Calculated properties

| compound | space group | functional | result |
|---|---|---|---|
| BaIr2As2 | I4/mmm | rev-vdW-DF2 | unit-cell volume (10 atoms) 217.4 Å³ |
| Li2CoCl4 | Cmmm | DFT (r2SCAN) | volume of the conventional unit cell 265.9 Å³; number of formula units Z 2 |
| hexagonal NiMg2 | - | DFT (r2SCAN) | conventional cell volume 299.5 Å³; number of formula units Z 6 |
| B19 PdTi | Pmma | DFT (r2SCAN) | unit-cell volume (4 atoms) 62.12 Å³ |
| CaNb2O6 | P-3 | DFT (r2SCAN) | cell volume (Z = 1) 119.8 Å³ |
| magnesium zinc oxide Mg5Zn4O9 | C2/m | DFT (r2SCAN) | cell volume 682.6 Å³; number of atoms in the cell 72 |
| mercury gallium selenide HgGaSe2 | I4/mcm | GAM | volume of the unit cell 470.0 Å³; number of formula units Z 4; volume per atom 29.38 Å³ |
| zinc mercury telluride ZnHgTe2 | P-4m2 | PET-MAD-S 1.6 (machine-learned potential) | unit cell volume (4 atoms) 127.2 Å³ |
| Ni4ZrTiHfSb4 | I-4 | DFT (r2SCAN) | volume of the conventional unit cell 427.1 Å³; number of atoms in the cell 22 |
| strontium zirconium manganese oxide Sr2ZrMnO6 | P4/mmm | PET-OMat-S (machine-learned potential) | volume of the conventional unit cell (Z = 1) 132.6 Å³; volume per atom 13.26 Å³ |
| MnGd16Si7O40 | P1 | DFT (r2SCAN) | conventional cell volume (Z = 1) 835.2 Å³; volume per atom 13.05 Å³ |
| lead tin sulfide Pb2SnS3 | Pmmn | HISS | unit-cell volume (12 atoms) 321.8 Å³ |